## LiPF6 (space group R-3), holes
HSE06 with spin–orbit coupling results
remark: The holes are so heavy that they may hop rather than move in bands, which the calculation assumes
max. power factor/τ (T = 300 K): 9.4 ×10¹⁰ W/(m K² s)
max. power factor/τ (T = 600 K): 7.1 ×10¹⁰ W/(m K² s)
max. power factor/τ (T = 900 K): 5.6 ×10¹⁰ W/(m K² s)

## tetragonal HfZr₃O₈ (space group I-42m), free carriers (electrons)
HSE06 with spin–orbit coupling results
highest power factor normalised by the relaxation time at room temperature with a Seebeck coefficient of magnitude no less than 100 microvolts per K: 4.4 ×10¹⁰ W/(m K² s)

## monoclinic AgInTeS (space group Cc), holes in the valence band
HSE06 with spin–orbit coupling results
max. power factor/τ (T = 300 K): 7.5 ×10¹⁰ W/(m K² s)
max. power factor/τ (T = 600 K): 22 ×10¹⁰ W/(m K² s)
max. power factor/τ (T = 900 K): 34 ×10¹⁰ W/(m K² s)

## M'-LuTaO₄, holes in the valence band
r2SCAN with spin–orbit coupling results
max. power factor/τ (T = 300 K): 10 ×10¹⁰ W/(m K² s)
max. power factor/τ (T = 600 K): 22 ×10¹⁰ W/(m K² s)
max. power factor/τ (T = 900 K): 27 ×10¹⁰ W/(m K² s)

## monoclinic BaSeO₃ (space group P2₁/m), free carriers (electrons)
HSE06 with spin–orbit coupling results
max. power factor/τ (T = 300 K): 9.7 ×10¹⁰ W/(m K² s)
max. power factor/τ (T = 600 K): 23 ×10¹⁰ W/(m K² s)
max. power factor/τ (T = 900 K): 33 ×10¹⁰ W/(m K² s)

## orthorhombic SrYAgTe₂S (space group Cmcm), holes in the valence band
HSE06 with spin–orbit coupling results
max. power factor/τ (T = 300 K): 7.8 ×10¹⁰ W/(m K² s)
max. power factor/τ (T = 600 K): 18 ×10¹⁰ W/(m K² s)
max. power factor/τ (T = 900 K): 26 ×10¹⁰ W/(m K² s)

## ThTe3 (space group P21/m), electrons
r2SCAN with spin–orbit coupling results
remark: The undoped crystal's own electrons and holes change the coefficient by 10 μV/K or more up to 10¹⁸ per cm³ at 600 K and up to 10¹⁹ at 900 K, and the second set's often at heavier doping and lower temperature too. Those values hang on the gap, and on giving electrons and holes the same relaxation time. r2SCAN usually makes a gap too narrow
max. power factor/τ (T = 300 K): 25 ×10¹⁰ W/(m K² s)
max. power factor/τ (T = 600 K): 60 ×10¹⁰ W/(m K² s)
max. power factor/τ (T = 900 K): 99 ×10¹⁰ W/(m K² s)

## tetragonal BaSi₂P₂ (space group P4₂mc), free carriers (electrons)
HSE06 with spin–orbit coupling results
max. power factor/τ (T = 300 K): 20 ×10¹⁰ W/(m K² s)
max. power factor/τ (T = 600 K): 43 ×10¹⁰ W/(m K² s)
max. power factor/τ (T = 900 K): 60 ×10¹⁰ W/(m K² s)

## trigonal Pd₃P₂Se₆S₂ (space group P-3m1), holes in the valence band
HSE06 with spin–orbit coupling results
max. power factor/τ (T = 300 K): 20 ×10¹⁰ W/(m K² s)
max. power factor/τ (T = 600 K): 29 ×10¹⁰ W/(m K² s)
max. power factor/τ (T = 900 K): 32 ×10¹⁰ W/(m K² s)

## Ru2SeS3 (space group P21), electrons
r2SCAN with spin–orbit coupling results
remark: The undoped crystal's own electrons and holes change the coefficient by 10 μV/K or more up to 10¹⁹ per cm³ at 900 K, and the second set's often at heavier doping and lower temperature too. Those values hang on the gap, and on giving electrons and holes the same relaxation time. r2SCAN usually makes a gap too narrow. HSE06 gives these bands a gap of 1.45 eV
max. power factor/τ (T = 300 K): 2.4 ×10¹⁰ W/(m K² s)
max. power factor/τ (T = 600 K): 6.7 ×10¹⁰ W/(m K² s)
max. power factor/τ (T = 900 K): 12 ×10¹⁰ W/(m K² s)

## Ge8Te7Se (space group R3m), holes
HSE06 with spin–orbit coupling results
max. power factor/τ (T = 300 K): 19 ×10¹⁰ W/(m K² s)
max. power factor/τ (T = 600 K): 49 ×10¹⁰ W/(m K² s)
max. power factor/τ (T = 900 K): 76 ×10¹⁰ W/(m K² s)

## monoclinic Bi₅CuS₈ (space group C2), holes in the valence band
r2SCAN with spin–orbit coupling results
remark: The undoped crystal's own electrons and holes change the coefficient by 10 μV/K or more up to 10²⁰ per cm³ at 300 K, up to 10²⁰ at 600 K and up to 10²¹ at 900 K, and the second set's often at heavier doping and lower temperature too. Those values, of which some even have their sign reversed, hang on the overlap, and on giving electrons and holes the same relaxation time. r2SCAN can close a real gap. HSE06 gives these bands a gap of 0.32 eV
max. power factor/τ (T = 300 K): 6.9 ×10¹⁰ W/(m K² s)
max. power factor/τ (T = 600 K): 14 ×10¹⁰ W/(m K² s)
max. power factor/τ (T = 900 K): 15 ×10¹⁰ W/(m K² s)

## CaZrGe2O7 (space group C2), electrons
r2SCAN with spin–orbit coupling results
max. power factor/τ (T = 300 K): 2.9 ×10¹⁰ W/(m K² s)
max. power factor/τ (T = 600 K): 7.8 ×10¹⁰ W/(m K² s)
max. power factor/τ (T = 900 K): 14 ×10¹⁰ W/(m K² s)

## monoclinic Ag₂HgGeTe₃Se (space group Cm), free carriers (electrons)
HSE06 with spin–orbit coupling results
max. power factor/τ (T = 300 K): 4.2 ×10¹⁰ W/(m K² s)
max. power factor/τ (T = 600 K): 15 ×10¹⁰ W/(m K² s)
max. power factor/τ (T = 900 K): 28 ×10¹⁰ W/(m K² s)

## tetragonal MgHg₂CdSe₄ (space group I-42m), holes in the valence band
HSE06 with spin–orbit coupling results
max. power factor/τ (T = 300 K): 7.1 ×10¹⁰ W/(m K² s)
max. power factor/τ (T = 600 K): 25 ×10¹⁰ W/(m K² s)
max. power factor/τ (T = 900 K): 47 ×10¹⁰ W/(m K² s)

## rhombohedral La₂OSeF₂ (space group R-3m), holes in the valence band
HSE06 with spin–orbit coupling results
max. power factor/τ (T = 300 K): 4.9 ×10¹⁰ W/(m K² s)
max. power factor/τ (T = 600 K): 12 ×10¹⁰ W/(m K² s)
max. power factor/τ (T = 900 K): 23 ×10¹⁰ W/(m K² s)

## monoclinic Si₂TeSe₃ (space group Cm), free carriers (electrons)
r2SCAN with spin–orbit coupling results
max. power factor/τ (T = 300 K): 3.6 ×10¹⁰ W/(m K² s)
max. power factor/τ (T = 600 K): 13 ×10¹⁰ W/(m K² s)
max. power factor/τ (T = 900 K): 24 ×10¹⁰ W/(m K² s)

## Sr3Al2O6 (space group I4/mmm), holes
r2SCAN with spin–orbit coupling results
max. power factor/τ (T = 300 K): 6.6 ×10¹⁰ W/(m K² s)
max. power factor/τ (T = 600 K): 18 ×10¹⁰ W/(m K² s)
max. power factor/τ (T = 900 K): 29 ×10¹⁰ W/(m K² s)

## orthorhombic BaBe₂(BO₃)₂ (space group Fddd), holes in the valence band
r2SCAN with spin–orbit coupling results
max. power factor/τ (T = 300 K): 13 ×10¹⁰ W/(m K² s)
max. power factor/τ (T = 600 K): 28 ×10¹⁰ W/(m K² s)
max. power factor/τ (T = 900 K): 31 ×10¹⁰ W/(m K² s)

## RbLiSO4 (space group P21/c), holes
r2SCAN with spin–orbit coupling results
remark: The holes are so heavy that they may hop rather than move in bands, which the calculation assumes
max. power factor/τ (T = 300 K): 4.7 ×10¹⁰ W/(m K² s)
max. power factor/τ (T = 900 K): 4.4 ×10¹⁰ W/(m K² s)

## monoclinic ThSe₃ (space group P2₁/m), free carriers (electrons)
r2SCAN with spin–orbit coupling results
max. power factor/τ (T = 300 K): 20 ×10¹⁰ W/(m K² s)
max. power factor/τ (T = 600 K): 48 ×10¹⁰ W/(m K² s)
max. power factor/τ (T = 900 K): 83 ×10¹⁰ W/(m K² s)

## SiAsSe3 (space group R-3), electrons
HSE06 with spin–orbit coupling results
max. power factor/τ (T = 300 K): 18 ×10¹⁰ W/(m K² s)
max. power factor/τ (T = 600 K): 42 ×10¹⁰ W/(m K² s)
max. power factor/τ (T = 900 K): 57 ×10¹⁰ W/(m K² s)

## PbTa2V2O11 (space group R-3m), electrons
HSE06 with spin–orbit coupling results
max. power factor/τ (T = 300 K): 12 ×10¹⁰ W/(m K² s)
max. power factor/τ (T = 600 K): 27 ×10¹⁰ W/(m K² s)
max. power factor/τ (T = 900 K): 35 ×10¹⁰ W/(m K² s)

## rhombohedral Zn₃Al₂SeS₅ (space group R3), holes in the valence band
r2SCAN with spin–orbit coupling results
max. power factor/τ (T = 300 K): 11 ×10¹⁰ W/(m K² s)
max. power factor/τ (T = 600 K): 22 ×10¹⁰ W/(m K² s)
max. power factor/τ (T = 900 K): 29 ×10¹⁰ W/(m K² s)